alpha′-Ga2S3 in Cc, No. 9, P-for-S substitution (P_{S}), site 4a at 0.36 0.41 0.12 / r2SCAN with HSE06 band edges / emission bandwidth at room temperature for electron capture by a center of charge 0 0.43 eV
KFeHBP2O9 in P-1 / r2SCAN+U shifted to the HSE06 gap / long-wavelength index of refraction 1.66 / optical dielectric constant 2.76 / real part of the complex refractive index at 589 nm 1.69 / long-wavelength birefringence 0.042 / optical birefringence at 589 nm 0.050 / constringence 32
NaPb2MnF11 in C2/m / r2SCAN+U / minimum Pb–F interatomic distance 2.02 Å / minimum Mn–F interatomic distance 2.07 Å / minimum Na–F interatomic distance 2.20 Å
intermetallic MgCoZn12 in C2/m, No. 12 / r²SCAN / real part ε1 of the complex permittivity for 633 nm light -5.0 / imaginary part of the dielectric constant at a wavelength of 633 nm 41
ordered AcLuTe2.5S0.5 in Cm, No. 8, -1.6% biaxial strain in the (010) plane / GGA-PBEsol / lowest zone-center optical phonon frequency (negative if imaginary) 38.83 cm-1
CaCu2GeSe4(100) surface in I-42m, No. 121, 15.2 Å film / GGA-PBEsol / surface EA 4.07 eV
YHBr2 in P6_3/mmc, No. 194, -2.4% biaxial strain in the (0001) plane / r2SCAN+D3(BJ) / lowest zone-center optical phonon frequency (negative if imaginary) 18.06 cm-1
V2Si2O7 in P-1 / r2SCAN+U / V-projected ⟨ωph⟩ 287 cm-1 / Si-projected ⟨ωph⟩ 586 cm-1 / O-projected ⟨ωph⟩ 513 cm-1